Computed values

| formula | symmetry | method | remark | result |
|---|---|---|---|---|
| CuSe | P4/nmm | PBE+D3(BJ) | - | unit-cell volume (Z = 2) 72.04 Å³; volume per atom 18.01 Å³ |
| orthorhombic Hg₃MnS₄ | Pmn2₁ | r2SCAN+rVV10 | - | volume of the conventional unit cell (Z = 2) 391.4 Å³ |
| orthorhombic HfTiZr₂N | Pmmm | r2SCAN+SOC | - | unit cell volume (5 atoms) 87.21 Å³ |
| cubic Y₂FeAl₆ | Fm3̄m | r2SCAN | doubtful | volume of the conventional unit cell (Z = 4) 665.1 Å³; volume per atom 18.48 Å³ |
| Hg3ZnSeS2Te | Cm | r2SCAN+D3(BJ)-ATM | - | unit cell volume 431.2 Å³; number of formula units Z 2 |
| orthorhombic Rh₃Ni₅ | Cmmm | MACE-MPA-0 (machine-learned potential) | - | cell volume V (16 atoms) 197.4 Å³ |
| B2 CoFe | - | PET-OMat-S (machine-learned potential) | - | unit cell volume (Z = 1) 22.96 Å³; volume per atom 11.48 Å³ |
| monoclinic RhSbO₄ | P2/c | r2SCAN | - | volume of the conventional unit cell 132.2 Å³; number of atoms in the cell 12 |
| monoclinic KY₂AgO₄ | C2/m | PET-MAD-S 1.6 (machine-learned potential) | - | unit cell volume (16 atoms) 242.4 Å³ |
| Cs2AgCu2F7 | I4/mmm | r2SCAN | - | unit-cell volume 383.3 Å³; number of atoms in the cell 24 |
| cubic TlI | - | RPBE | - | unit cell volume 87.82 Å³; number of atoms in the cell 2 |
| tetragonal ZrNb₂N | P4/nmm | r2SCAN | - | unit cell volume (8 atoms) 123.0 Å³ |
| orthorhombic AlP | Pbam | r2SCAN | - | conventional cell volume (16 atoms) 335.2 Å³ |
| tetragonal KFe₂OF₅ | P4/mmm | r2SCAN+U | - | volume of the unit cell 121.5 Å³; number of formula units Z 1 |
| trigonal Cs₂PtC₂ | P3̄m1 | r2SCAN | - | cell volume V (Z = 1) 146.8 Å³ |
| tetragonal K₂HgSnSe₄ | I4̄2m | PBEsol | - | unit cell volume (16 atoms) 445.8 Å³ |